Computed values

AgCuInGaSe2Te2 (space group C2) by r2SCAN meta-GGA => conventional cell volume 441.8 Å³, number of atoms in the cell 16
Ti2PdAu (space group Pmm2) by GGA-PBEsol => conventional cell volume 62.47 Å³, number of atoms in the cell 4, volume per atom 15.62 Å³
ScTiZr6Cu4 (space group I4mm) by GGA-PBEsol => conventional cell volume (24 atoms) 435.3 Å³, volume per atom 18.14 Å³
ZrRuSb (space group F-43m) by r2SCAN meta-GGA => conventional cell volume (Z = 4) 251.8 Å³
Pd3Si4 (space group R-3m) by GGA-PBEsol => conventional cell volume (hexagonal axes) 326.3 Å³, number of atoms in the cell 21
CuInTe2 (space group Pmn21) by HSE06 hybrid DFT => conventional cell volume (8 atoms) 245.3 Å³, volume per atom 30.66 Å³
ilmenite LN by r2SCAN meta-GGA => conventional cell volume (hexagonal axes) 334.2 Å³, number of atoms in the cell 30
gallium(II) selenide (GaSe) (space group P63/mmc) by PET-MAD-S 1.6 (machine-learned potential) => conventional cell volume 82.65 Å³, number of formula units Z 2
BaSrCrBiS6 (space group F-43m) by GGA-PBE => conventional cell volume 1002 Å³, number of atoms in the cell 40
Ti2PtAg (space group P4/mmm) by optB86b-vdW => conventional cell volume 63.20 Å³, number of atoms in the cell 4, volume per atom 15.80 Å³
Ta5Nb3 (space group P4/mmm) by PET-OMAD-S (machine-learned potential) => conventional cell volume 141.0 Å³, number of atoms in the cell 8, volume per atom 17.62 Å³
Y4IrTe3 (space group Cmmm) by r2SCAN meta-GGA => conventional cell volume (16 atoms) 459.2 Å³, volume per atom 28.70 Å³
LaAl2Si2 (space group P-3m1) by PBEsol+D3 => conventional cell volume 104.5 Å³, number of atoms in the cell 5
SiSn (space group P-6m2) by PBEsol+D3(BJ) => conventional cell volume 104.5 Å³, number of atoms in the cell 4, volume per atom 26.11 Å³
TeSeO4 (space group Ima2) by r2SCAN meta-GGA => conventional cell volume (Z = 4) 375.1 Å³
zirconium tungstate (ZrW2O8) (space group P-3m1) by optB86b-vdW => conventional cell volume 177.6 Å³, number of formula units Z 1, volume per atom 16.15 Å³
Ba3SrPd2 (space group C2/m) by r2SCAN+rVV10 => conventional cell volume 1033 Å³, number of atoms in the cell 24
vanadium monotelluride (VTe) (space group P4/nmm) by r2SCAN+rVV10 => conventional cell volume (Z = 2) 101.8 Å³, volume per atom 25.45 Å³
CuFeSe2 (space group P-4m2) by rVV10 (remark: not the ground state) => conventional cell volume 82.43 Å³, number of atoms in the cell 4
Ga3AlAs4 (space group Amm2) by GGA-PBEsol => conventional cell volume 363.3 Å³, number of formula units Z 2, volume per atom 22.71 Å³
Zr2CO (space group P63/mmc) by r2SCAN meta-GGA => conventional cell volume 102.7 Å³, number of atoms in the cell 8
TlGd(SeO4)2 (space group P-3m1) by r2SCAN meta-GGA => conventional cell volume (12 atoms) 224.4 Å³
SrCaSb (space group I4/mmm) by HSE06 hybrid DFT => conventional cell volume 415.8 Å³, number of atoms in the cell 12
FeMoS4Cl (space group P4/nmm) by rVV10 => conventional cell volume (14 atoms) 347.0 Å³